DFT results

DFT (PBEsol) predicts that NaErO2 (I41/amd, #141) has a unit-cell volume (16 atoms) of 210.1 Å³.
DFT (LDA) gives La2ScYO6 (P4/mmm, #123) a cell volume (Z = 1) of 138.7 Å³.
DFT (PBE) predicts that lithium hexafluorostannate (P-31m, #162) has a unit cell volume (Z = 1) of 102.1 Å³ and a volume per atom of 11.34 Å³.
PBEsol+D3(BJ) gives Pu2TaRh9 (P-3m1, #164) (remark: doubtful: a missing or small moment may come from starting with too little spin, or none) a unit cell volume (Z = 1) of 173.2 Å³ and a volume per atom of 14.43 Å³.
DFT (r2SCAN) gives YPd5Sn (P4/mmm, #123) a unit cell volume (Z = 1) of 125.9 Å³ and a volume per atom of 17.98 Å³.
DFT (r2SCAN) predicts that NaAc4AsTe4 (R-3m) has a unit cell volume (hexagonal axes) of 1093 Å³, a number of formula units Z of 3 and a volume per atom of 36.44 Å³.
TM predicts that Sn2PbSi (R3m, #160) (remark: doubtful: the cell isn't fully relaxed) has a volume of the conventional unit cell (hexagonal axes, 24 atoms) of 764.8 Å³.
DFT (LDA) gives Pd7In (Fm-3m) a cell volume V of 469.5 Å³ and a number of formula units Z of 4.